DFT results

Formula  Space group  Case  Functional  Result
BaBi6O4(PO4)4  P-1  holes  r2SCAN + spin-orbit coupling  Seebeck coefficient at 600 K (doping 1e+18 per cm³) 774 μV/K; Seebeck coefficient at 600 K (doping 1e+19 per cm³) 576 μV/K; Seebeck coefficient at 600 K (doping 1e+20 per cm³) 378 μV/K; Seebeck coefficient at 600 K (doping 1e+21 per cm³) 184 μV/K
Ba3Fe2Ta6O21  C2/c  -  r2SCAN+U  mean Bader basin volume (Ba) 24.0 Å³; mean Bader basin volume (Fe) 7.7 Å³; mean Bader basin volume (Ta) 9.1 Å³; mean Bader basin volume (O) 13.8 Å³
benjaminite (Ag3Bi7S12)  -  -  DFT-HSE06  theoretical band gap 1.18 eV
Rb5KCl6  C2/m  -  r2SCAN+rVV10  hole mass (along b) 3.9 m_e; hole mass (at 5° from [101]) 3.9 m_e; hole mass (at 5° from [10−1]) 3.9 m_e
Sc2Zn3Ge  Fmmm  -  DFT-r2SCAN  density 5.81 g/cm³
CaAuSn2  Cmcm  -  DFT-r2SCAN  energy of formation -0.49 eV/atom
CaIr2O5  Cmcm  -  DFT-r2SCAN  largest atomic moment 0.37 μB; magnetisation 0.00 T; lead of parallel spins over the best other order -22 meV per magnetic atom
Sr3Lu2O5Br2  I4/mmm  -  r2SCAN + spin-orbit coupling  valence spin splitting 0.00 meV; valence spin splitting coefficient α 0.00 eV Å; conduction spin splitting 0.00 meV; conduction spin splitting coefficient α 0.00 eV Å
CaIn2P2  R-3m  -  HSE06 + spin-orbit coupling  undoped carriers of each sign (600 K) 4.8e+14 per cm³; undoped carriers of each sign (900 K) 3.9e+16 per cm³
Fe3Ni3Pt2  Pmmm  -  DFT-r2SCAN  log moment slope with log volume 0.47; hydrostatic bulk modulus 209 GPa
CoCrSe2  Pmm2  temperature: 300 K  r2SCAN+rVV10  median speed (heat carriers along the best direction) 1.9 km/s; median lifetime (heat carriers along the best direction) 28 ps
CaCrO2I  C2/m  -  r2SCAN+U  theoretical least direct gap 2.59 eV; theoretical band gap with spin-orbit coupling 2.49 eV
(001) orthorhombic CaTiO3 surface  Pnma  slab thickness = 10.7 Å  MACE-MPA-0+D3(BJ) (machine-learned potential)  surface energy 1.33 J/m2
RbRuHCl6  P-1  -  r2SCAN+rVV10  quadrupole coupling size (Ru) 171 MHz; highest NQR line (Ru) 46.7 MHz; field gradient Vzz (H) 0.52 ×10²¹ V/m²; field gradient's asymmetry (H) 0.27; quadrupole coupling size (H) 0.036 MHz; highest NQR line (H) 0.029 MHz
RbAu3Ga2  Pnma  -  DFT-r2SCAN  electrons per atom (filled shells, Rb 4p) 6.0; band centre from the Fermi level (filled shells, Rb 4p) -12.25 eV; electrons per atom (filled shells, Au 5d) 9.7; band centre from the Fermi level (filled shells, Au 5d) -4.80 eV; electrons per atom (filled shells, Ga 4s) 1.3; band centre from the Fermi level (filled shells, Ga 4s) -6.89 eV
BaInO  P4/mmm  -  DFT-r2SCAN  energy of formation -1.77 eV/atom